Calculations on the (10-10) surface of BaAgZn (P-6m2) (ending in Ba over Ag) with DFT (r2SCAN) yield a work function of 2.3 eV.